DFT results

formula & symmetry & theory & remark & result \\
\hline
NaMn$_{2}$ScO$_{4}$ & No. 65 & r2SCAN+U & - & unit cell volume (16 atoms) 179.0 Å³ \\
Li$_{6}$Zn$_{3}$Ge$_{3}$O$_{4}$N$_{4}$F$_{4}$ & No. 82 & HSE & - & unit cell volume 516.0 Å³; number of atoms in the cell 48 \\
MgRuO$_{4}$ & No. 13 & r2SCAN+rVV10 & - & unit cell volume (Z = 2) 126.5 Å³; volume per atom 10.54 Å³ \\
YZr$_{3}$Al$_{8}$ & No. 156 & HSE & - & unit cell volume 218.2 Å³; number of atoms in the cell 12; volume per atom 18.18 Å³ \\
Pb$_{5}$Ge$_{6}$C & No. 6 & PET-OMAD-S (machine-learned potential) & doubtful: it relaxed to a cell whose proportions differ from the given one's by over 8% & unit cell volume 296.0 Å³; number of formula units Z 1 \\
LiScCl$_{2}$ & No. 194 & r²SCAN & - & unit cell volume (8 atoms) 139.5 Å³; volume per atom 17.44 Å³ \\
CuMoO3F2 & P21/m & r²SCAN & - & unit cell volume 177.1 Å³; number of atoms in the cell 14; volume per atom 12.65 Å³ \\
B2 IrGa & - & r²SCAN & - & unit cell volume (Z = 1) 27.72 Å³ \\
Y$_{6}$AsPSb$_{4}$ & No. 65 & GGA-PBEsol & - & unit cell volume 640.6 Å³; number of atoms in the cell 24 \\
ZrSi$_{2}$ (zirconium disilicide) & No. 70 & GGA-PBE & - & unit cell volume 399.5 Å³; number of atoms in the cell 24 \\
wurtzite aluminium nitride & No. 186 & r2SCAN+D4 & - & unit cell volume 41.23 Å³; number of atoms in the cell 4 \\
Nb$_{3}$RuCN$_{2}$ & No. 107 & GGA-PBE & - & unit cell volume (14 atoms) 166.0 Å³ \\
Mo2IrNiGe2 & P-4m2 & GGA-PBEsol & - & unit cell volume 85.52 Å³; number of formula units Z 1 \\
LuHfN & No. 187 & rMS-RPBEl & - & unit cell volume 99.88 Å³; number of formula units Z 2 \\
Y$_{3}$O$_{2}$ & No. 71 & r²SCAN & - & unit cell volume (Z = 2) 176.1 Å³ \\
VHf3S7Se & P3m1 & rVV10 & - & unit cell volume 263.4 Å³; number of formula units Z 1; volume per atom 21.95 Å³ \\